[PBEsol+DMFT] arsenopyrite-type rhodium diphosphide (RhP2), (100) surface, 5.3 Å film: electronic specific heat coefficient C_el/T = 3.570 mJ/(mol K²)
[PBEsol+DMFT] β-molybdenum digermanide (MoGe2) (space group I4/mmm): electronic specific heat coefficient C_el/T = 1.314 mJ/(mol K²)
[PBEsol+DMFT] Cr₅S₄ (space group I4/m), on the lattice of V5S4: electronic specific heat coefficient C_el/T = 111.15 mJ/(mol K²)
[PBEsol+DMFT] RuPt (space group Pmma): electronic specific heat coefficient C_el/T = 8.556 mJ/(mol K²)
[PBEsol+DMFT] CaRu2GeAs (space group I4mm), +0.5% biaxial strain in the (100) plane: electronic specific heat coefficient C_el/T = 7.375 mJ/(mol K²)
[PBEsol+DMFT] MgTaCo₂ (space group Fm3̄m), on the lattice of MgTaRu2: electronic specific heat coefficient C_el/T = 23.952 mJ/(mol K²)
[PBEsol+DMFT] B19 VPt (space group Pmma): electronic specific heat coefficient C_el/T = 6.546 mJ/(mol K²)
[PBEsol+DMFT] Co4Pt (space group Immm): electronic specific heat coefficient C_el/T = 92.60 mJ/(mol K²)
[PBEsol+DMFT] VS (space group P-6m2): electronic specific heat coefficient C_el/T = 5.524 mJ/(mol K²)
[PBEsol+DMFT] SrMnRhP₂ (space group I4̄m2): electronic specific heat coefficient C_el/T = 7.290 mJ/(mol K²)
[PBEsol+DMFT] TiAl₂Si (space group Cmcm), on the lattice of ZrAl2Si: electronic specific heat coefficient C_el/T = 4.280 mJ/(mol K²)
[PBEsol+DMFT] Zr₃NiO (space group Cmcm), -3% biaxial strain in the (001) plane: electronic specific heat coefficient C_el/T = 7.825 mJ/(mol K²)
[PBEsol+DMFT] Co5Cu (space group Pm): electronic specific heat coefficient C_el/T = 110.58 mJ/(mol K²)
[PBEsol+DMFT] BaRh₂GeP (space group I4mm): electronic specific heat coefficient C_el/T = 5.260 mJ/(mol K²)
[PBEsol+DMFT] SrMnZnP (space group P4/nmm): electronic specific heat coefficient C_el/T = 28.948 mJ/(mol K²)
[PBEsol+DMFT] Ti₈P₂Sb₅As (space group Fmm2): electronic specific heat coefficient C_el/T = 34.30 mJ/(mol K²)
[PBEsol+DMFT] RuAgO₄ (space group I4₁/a): electronic specific heat coefficient C_el/T = 7.638 mJ/(mol K²)
[PBEsol+DMFT] Co5Ag3 (space group Pmm2): electronic specific heat coefficient C_el/T = 285.76 mJ/(mol K²)
[PBEsol+DMFT] VPtGa (space group Cmcm), -4.5% uniaxial strain along [010], other dimensions held: electronic specific heat coefficient C_el/T = 13.353 mJ/(mol K²)
[PBEsol+DMFT] Hf₃ZrNb₂N₆ (space group P6̄m2): electronic specific heat coefficient C_el/T = 11.29 mJ/(mol K²)
[PBEsol+DMFT] Ni2Ga2Si (space group C2/m): electronic specific heat coefficient C_el/T = 2.855 mJ/(mol K²)
[PBEsol+DMFT] TiTa₂C₂ (space group Immm): electronic specific heat coefficient C_el/T = 5.350 mJ/(mol K²)
[PBEsol+DMFT] Ta₂Nb (space group P3̄m1), (101̄0) surface, 4.0 Å film: electronic specific heat coefficient C_el/T = 14.445 mJ/(mol K²)
[PBEsol+DMFT] Cr₂Ga (space group I4/mmm): electronic specific heat coefficient C_el/T = 9.216 mJ/(mol K²)